When Se_Sn in zinc tin selenide Zn2SnSe4 (I-4, no. 82) is calculated with hybrid DFT (HSE06), the transition level above valence band (+1/0) is 0.36 eV, the transition level below conduction band (+1/0) is 1.41 eV, the transition level above valence band (0/-1) is 1.47 eV and the transition level below conduction band (0/-1) is 0.30 eV.
When N_Ge in BaSi2-type barium digermanide (site 4c at 0.2 0.25 0.46) is calculated with hybrid DFT (HSE06), the transition level above valence band (+1/-1) is 0.86 eV and the transition level below conduction band (+1/-1) is 0.13 eV.
We ran hybrid DFT (HSE06) on O_i in α-La2W2O9 and found that its transition level above valence band (0/-2) is 2.39 eV and its transition level below conduction band (0/-2) is 2.09 eV.
When C on Si's site in Ti2Pt2SnSi (Pm) (site 1a at 0.25 0 0.24) is calculated with r²SCAN with HSE06 band edges, the transition level above valence band (0/-2) is 0.96 eV, the transition level below conduction band (0/-2) is 0.47 eV, the transition level above valence band (-2/-3) is 1.13 eV and the transition level below conduction band (-2/-3) is 0.30 eV.
We ran hybrid DFT (HSE06) on N on O's site next to a vacancy of Ga in InGaZnO4 (P2/m) (an ordered alloy) (remark: the host may rearrange around N_O–v_Ga(+4); N_O–v_Ga(+4) may not be converged; the host may rearrange around N_O–v_Ga(+2)) and found that its transition level above valence band (+4/+2) is 1.12 eV and its transition level below conduction band (+4/+2) is 1.86 eV.
We ran hybrid DFT (HSE06) on Sn_In in barium indium selenide BaIn2Se4 (Fddd, no. 70) (site 32h at 0.12 0.26 0.75) and found that its transition level above valence band (+1/0) is 2.03 eV, its transition level below conduction band (+1/0) is 0.64 eV, its transition level above valence band (0/-1) is 2.14 eV and its transition level below conduction band (0/-1) is 0.53 eV.
When the F_O–P_Si center in hafnon (hafnium orthosilicate) is calculated with DFT (r2SCAN) (remark: some electrons of F_O–P_Si(-6) may be the host's own; F_O–P_Si(-6) may not be converged; the host may rearrange around F_O–P_Si(-6)), the transition level above valence band (-4/-6) is 5.99 eV.
We ran hybrid DFT (HSE06) on Cd_i in magnesium cadmium oxide MgCd7O8 (P3m1, no. 156) (remark: further charges may be stable) and found that its transition level above valence band (+2/+1) is 1.38 eV, its transition level below conduction band (+2/+1) is 0.08 eV, its transition level above valence band (+1/0) is 1.44 eV and its transition level below conduction band (+1/0) is 0.02 eV.
When the Hf_Ga–Mg_Ga center in β-gallium(III) oxide (C2/m, no. 12) is calculated with hybrid DFT (HSE06), the transition level above valence band (+1/0) is 0.48 eV and the transition level below conduction band (+1/0) is 3.71 eV.
When Ca_Li in LiCa7Ge3H3 (Pnma, no. 62) is calculated with r²SCAN with HSE06 band edges, the transition level above valence band (+1/0) is 1.23 eV and the transition level below conduction band (+1/0) is 0.01 eV.
When Cl_O in pseudowollastonite (calcium metasilicate) (C2/c, no. 15) (site 8f at 0.15 0.15 0.19) is calculated with r²SCAN with HSE06 band edges, the transition level above valence band (+1/-1) is 4.72 eV and the transition level below conduction band (+1/-1) is 1.81 eV.
We ran r²SCAN with HSE06 band edges on Zn_V in zinc vanadium oxide Zn4V2O9 (P2_1, no. 4) (site 2a at 0.14 0.17 0.0) and found that its transition level above valence band (-2/-3) is 1.84 eV and its transition level below conduction band (-2/-3) is 2.15 eV.